Computed values

1. cubic Ni8PdS8 in Fm-3m, No. 225: HSE06 hybrid DFT computed band gap 0.00 eV
2. hexagonal SnBeSe2 in P63mc, No. 186: rVV10 computed band gap 0.00 eV
3. vacancy-ordered double perovskite cesium hexaiodotellurate: HSE06 hybrid DFT computed band gap 1.77 eV; vs experimental value: band gap = 1.5 eV (indirect)
4. orthorhombic ZnAl2GeN4 in Pmn21, No. 31: G0W0 with spin-orbit coupling computed band gap 4.90 eV
5. orthorhombic Hg3Se2Te in Imm2, No. 44: HSE06 hybrid DFT computed band gap 0.00 eV
6. MgZn3Hg2Te6 in C2, +0.8% biaxial strain in the (001) plane: revM11 computed band gap 5.53 eV
7. KNa3Cd4F12 in Im-3: HSE06 hybrid DFT computed band gap 5.36 eV
8. monoclinic AlB2N3 in Cm, No. 8, under 3 GPa: HSE06@PBE computed band gap 3.69 eV
9. RbTl2UI6 in R3: HSE06 hybrid DFT computed band gap 2.98 eV
10. tetragonal MnPd8 in I4/mmm, No. 139, spin polarization neglected: DFT-LDA computed band gap 0.00 eV
11. Sr3BiP in Pnma: HSE06 hybrid DFT computed band gap 1.20 eV
12. tetragonal Y3PdAg2 in P4/mmm, No. 123: MN15-L computed band gap 0.00 eV
13. orthorhombic YNbO2(TeO3)2 in Cmce, No. 64: r2SCAN meta-GGA computed band gap 2.98 eV
14. C7H12CuN5S3 in P21/m: HSE06 hybrid DFT computed band gap 4.41 eV
15. beta-sulfate of potash: HSE06 hybrid DFT computed band gap 7.37 eV
16. monoclinic C8H8Br2O6 in P21/c, No. 14: HSE06 hybrid DFT computed band gap 3.65 eV